r2SCAN+rVV10 predicts that Ba₂SSe (R3̄m) has a VB1–VB2 splitting of 0.00 eV.
r2SCAN+rVV10 gives AgCeCl₆Rb (P3̄1c) a VB1–VB2 splitting of 0.00 eV.
DFT-r2SCAN predicts that Ca₂Cs₂F₇Rb (I4/mmm) has a VB1–VB2 splitting of 0.00 eV.
r2SCAN+rVV10 predicts that DBTTF (Cc) has a VB1–VB2 splitting of 0.00 eV.
DFT-r2SCAN predicts that F₂SSr₂ (P3̄m1) has a VB1–VB2 splitting of 0.00 eV.
DFT-r2SCAN predicts that Cs₂O₃S (P3̄m1) has a VB1–VB2 splitting of 0.00 eV.
r2SCAN+rVV10 predicts that Cd₂HgSSe₂ (Cmc2₁) has a VB1–VB2 splitting of 0.00 eV.
r2SCAN+rVV10 predicts that K2TeSe2 (Cmc21) has a VB1–VB2 splitting of 0.41 eV.
r2SCAN+rVV10 gives Cs2HfI5Cl (I4mm) a VB1–VB2 splitting of 0.00 eV.
r2SCAN+rVV10 predicts that C₆H₄Cl₄GaNSTe (P1̄) has a VB1–VB2 splitting of 0.44 eV.
r2SCAN+rVV10 gives CsO₄OsTl (I4̄) a VB1–VB2 splitting of 1.00 eV.
r2SCAN+rVV10 predicts that ErI₆Tl₃ (C2) has a VB1–VB2 splitting of 0.36 eV.
DFT-r2SCAN gives LuNbO₆Sr₂ (P2₁/c) a VB1–VB2 splitting of 0.00 eV.
r2SCAN+rVV10 predicts that HgGe2I4 (R-3m) has a VB1–VB2 splitting of 0.18 eV.
DFT-r2SCAN predicts that strontium metaborate (Cc) has a VB1–VB2 splitting of 0.14 eV.
r2SCAN+rVV10 gives C5H12Br3Cu2N (P-1) a VB1–VB2 splitting of 0.00 eV.
r2SCAN+rVV10 gives K2SeCl8 (C2/m) a VB1–VB2 splitting of 0.18 eV.
r2SCAN+rVV10 predicts that C3H9Cl4SSb (C2/c) has a VB1–VB2 splitting of 0.00 eV.
DFT-r2SCAN predicts that orthorhombic CBTi has a VB1–VB2 splitting of 0.00 eV.
DFT-r2SCAN predicts that ClH₅Sr₃ (Cmcm) has a VB1–VB2 splitting of 0.80 eV.
r2SCAN+rVV10 gives CsCuS₃ (C2/c) a VB1–VB2 splitting of 0.39 eV.
r2SCAN+rVV10 predicts that Br₆Fr₂HoLi (Fm3̄m) has a VB1–VB2 splitting of 0.00 eV.
DFT-r2SCAN predicts that RaH2 (P63/mmc) has a VB1–VB2 splitting of 0.00 eV.